delta-AuSn by revPBE -> volume of the conventional unit cell (Z = 2) 97.72 Å³, volume per atom 24.43 Å³
HfSHBr (R3m) by r²SCAN+D3(BJ) -> volume of the conventional unit cell (hexagonal axes) 210.4 Å³, number of formula units Z 3
HgZnSSe (P3m1) by PET-MAD-S 1.6+D3(BJ) (machine-learned potential) -> volume of the conventional unit cell 95.51 Å³, number of atoms in the cell 4
PbSi4C5 (P3m1) by r²SCAN+D3(BJ) -> volume of the conventional unit cell 116.9 Å³, number of formula units Z 1, volume per atom 11.69 Å³
spinel ZnGa2O4 (Fd-3m) by MACE-MPA-0 (machine-learned potential) -> volume of the conventional unit cell (Z = 8) 605.6 Å³
1T'-TaTe₂ by HSE06+D3(BJ) -> volume of the conventional unit cell (Z = 6) 433.3 Å³
In₂Ga₃PSb₄ (R3m) by PET-OMat-S (machine-learned potential) -> volume of the conventional unit cell (hexagonal axes, 30 atoms) 921.9 Å³
Rb₂K₄O₃ (P-3m1) by DFT-r2SCAN -> volume of the conventional unit cell 206.3 Å³, number of atoms in the cell 9
HgZnTe₂ (Pm) by DFT-PBEsol -> volume of the conventional unit cell 497.2 Å³, number of formula units Z 4
BeZnTe₂ (I-42d) by PET-OMat-S+D3(BJ) (machine-learned potential) -> volume of the conventional unit cell 396.1 Å³, number of formula units Z 4
CoFe₃O₆ (R32) by DFT-r2SCAN -> volume of the conventional unit cell (hexagonal axes) 1154 Å³, number of atoms in the cell 120, volume per atom 9.620 Å³
Cd₃Po₂S (Imm2) by DFT-r2SCAN -> volume of the conventional unit cell (12 atoms) 402.1 Å³
skutterudite LaRu₄Sb₁₂ by rVV10 -> volume of the conventional unit cell 857.5 Å³, number of formula units Z 2, volume per atom 25.22 Å³
Hg₄Ag₃ (I4/mmm) by DFT-r2SCAN -> volume of the conventional unit cell 286.9 Å³, number of formula units Z 2, volume per atom 20.49 Å³
HfTiAuCu (P4mm) by BEEF-vdW -> volume of the conventional unit cell 68.99 Å³, number of formula units Z 1, volume per atom 17.25 Å³
Ba₅SrS₆ (C2/m) by DFT-HSE06 -> volume of the conventional unit cell 767.8 Å³, number of atoms in the cell 24
Na₅LiSi₂O₇ (P1) by DFT-r2SCAN -> volume of the conventional unit cell 201.0 Å³, number of atoms in the cell 15
WRu₁₁ (R32) by DFT-PBE -> volume of the conventional unit cell (hexagonal axes) 501.2 Å³, number of formula units Z 3
Hf₄ZrNi₅ (P4/mmm) by DFT-r2SCAN -> volume of the conventional unit cell 158.1 Å³, number of formula units Z 1
MgPt₂Ga (I4/mmm) by DFT-r2SCAN -> volume of the conventional unit cell (Z = 2) 119.4 Å³
NaAgFe₂S₄ (Pc) by DFT-r2SCAN -> volume of the conventional unit cell 349.9 Å³, number of atoms in the cell 16
BaCaCu₂AsP (C2/m) by MACE-MPA-0 (machine-learned potential) -> volume of the conventional unit cell (24 atoms) 524.7 Å³, volume per atom 21.86 Å³
rutile CoF₂ by PET-OMat-S (machine-learned potential) -> volume of the conventional unit cell 72.67 Å³, number of formula units Z 2
HfN (P6₃/mmc) by DFT (LDA) -> volume of the conventional unit cell 46.32 Å³, number of atoms in the cell 4
AlSiS (C2/m) by rVV10 -> volume of the conventional unit cell (12 atoms) 262.8 Å³
Sr3ZrAl2O9 (P-3m1) by optB88-vdW -> volume of the conventional unit cell 183.9 Å³, number of formula units Z 1, volume per atom 12.26 Å³
Rh₂CuAl₂ (P3m1) by DFT-PBEsol -> volume of the conventional unit cell (5 atoms) 73.68 Å³
FeS (P321) by DFT-r2SCAN -> volume of the conventional unit cell (12 atoms) 179.9 Å³, volume per atom 14.99 Å³
NaSrTiNbO₆ (F-43m) by BEEF-vdW -> volume of the conventional unit cell (40 atoms) 499.0 Å³, volume per atom 12.47 Å³
Cu₆V₂S₄TeSe₃ (Cm) by DFT-r2SCAN -> volume of the conventional unit cell 672.6 Å³, number of atoms in the cell 32
Cr₂Rh₃ (I4/mmm) by DFT-PBEsol -> volume of the conventional unit cell (Z = 2) 126.5 Å³
CuMg2InSe4 (I-42m) by DFT-r2SCAN -> volume of the conventional unit cell (16 atoms) 406.9 Å³